Simulation summary

formula, method, remark, result
Ga₂AsP(001)–Al interface, r2SCAN with HSE06 band edges, this method failed a lab check: a barrier's change between two contacts on one III–V crystal; this method failed a lab check: a barrier's change between two nitrides or other such compounds on Si or Ge, electron barrier height 1.04 eV
film of face-centered cubic Pd(111) on monoclinic Nb₂O₅(100), r2SCAN+rVV10 with HSE06 band edges, this method failed a lab check: a barrier's change between two metals on one substrate, electron barrier height 0.464 eV; hole barrier height 3.64 eV
Ag(001)/ZnTiO₃(101̄4) (ilmenite type), r2SCAN+rVV10 with HSE06 band edges, -, electron barrier height 1.10 eV
film of C49 HfGe₂(010) on tetragonal Ba₄As₂O(001), r2SCAN+rVV10 with HSE06 band edges, this method failed a lab check: a barrier's change between two metals on one substrate, electron barrier height 0.18 eV; hole barrier height 0.95 eV